Simulation summary

According to HSE06, Zr on Bi's site in bismuthinite (Bi2S3) (space group Pnma) (site 4c at 0.01 0.25 0.17) (remark: further charges may be stable) has a charge-state transition level (+2/+1) referenced to the VBM of 0.18 eV, a charge-state transition level (+2/+1) under the CBM of 1.80 eV, a charge-state transition level (+1/-1) referenced to the VBM of 1.95 eV and a charge-state transition level (+1/-1) under the CBM of 0.04 eV.
At the r2SCAN level, Cd2Si2SbP3 (space group C2, no. 5) shows a theoretical density of 4.43 g/cm^3, a decomposition energy (negative if stable) of 52 meV atom⁻¹ and a cohesive energy of 3.20 eV/atom.
At the r2SCAN level, CrRhPd2 (space group P4/mmm) shows a reflectance at 450 nm of 62 %, a reflectance at 550 nm of 64 %, a reflectance at 633 nm of 72 % and a reflectance at 650 nm of 74 %.
According to r2SCAN, AuGa (space group Pnma, no. 62) has a thermal pressure coefficient along the a axis at 300 K of 6.1 MPa/K, a b-axis thermal pressure coefficient at 300 K of 4.8 MPa/K and a c-axis thermal pressure coefficient at 300 K of 6.4 MPa/K.
According to GLLB-SC, alpha-AgGaO2 has a calculated min. direct gap of 2.779 eV. In experiments on AgGaO2 (β, cristobalite structure, Pna21), the band gap is 2.18 eV.
At the r2SCAN level, HfPt6Cu (space group P4/mmm) shows a D(E_F) of 0.88 per eV per atom.
At the PBEsol level, Li2HfI6 (space group R-3, no. 148) (remark: doubtful: it includes the strain energy of another functional's geometry) shows a formation energy from the elements of -1.3 eV/atom.
At the r2SCAN level, Zr3SnO8 (space group I-42m, no. 121) shows a hole eff. mass (ab plane) of 2.6 m_0 and a hole effective mass along the c axis of 2.4 m_0.
At the LDA level, AuNiPd2 (space group P3m1, no. 156) (remark: doubtful: it includes the strain energy of another functional's geometry) shows a formation energy from the elements of 0.1 eV/atom.
According to r2SCAN+rVV10, FrGdTe2 (space group R-3m, no. 166) has an average Bader volume of Fr of 44.2 Å³, an average Bader volume of Gd of 19.2 Å³ and an average Bader volume of Te of 49.1 Å³.
At the r2SCAN+D3(BJ) level, C5N4 (space group R3c, no. 161) (biaxial ε_∥ = +1%, (11-20) plane) (remark: doubtful) shows an electron effective mass of 2.23 m_0.
According to r2SCAN+rVV10 with HSE06 band edges, Se on Br's site in Ba2AsSe3Br (space group Pnma) (in the growth that favours it most) (remark: further charges may be stable) has a ΔH_f (E_F = E_VBM + E_g/2) of -0.20 eV.
At the r2SCAN level, Pt6In2B (space group Fm-3m, no. 225) shows an electronic density of states N(E_F) with SO coupling of 0.41 per eV per atom.
According to AM05, LiAlSe2 (space group I-42d, no. 122) has a formation energy from the elements of -1.0 eV/atom.
At the HSE06 level, the Mg_Hf–C_O center in monoclinic HfO2 (remark: the host may rearrange around C_O–Mg_Hf(+4); C_O–Mg_Hf(+4) may not be converged; the host may rearrange around C_O(+6); C_O(+6) may not be converged) shows a binding energy (C_O^{+6} + Mg_Hf^{-2} → (C_O–Mg_Hf)^{+4}, > 0 is attractive) of 4.16 eV.
At the r2SCAN+SOC level, BaAg2SnTeS3 (space group P1, no. 1) (remark: The undoped crystal's own electrons and holes change the coefficient by 10 μV/K or more up to 10¹⁸ per cm³ at 900 K, and the second set's often at heavier doping and lower temperature too. Those values hang on the gap, and on giving electrons and holes the same relaxation time. r2SCAN usually makes a gap too narrow. HSE06 gives these bands a gap of 1.31 eV) shows a S (undoped, τ ∝ 1/DOS, 600 K) of -122 μV K⁻¹ and a S (undoped, τ ∝ 1/DOS, 900 K) of 140 μV K⁻¹.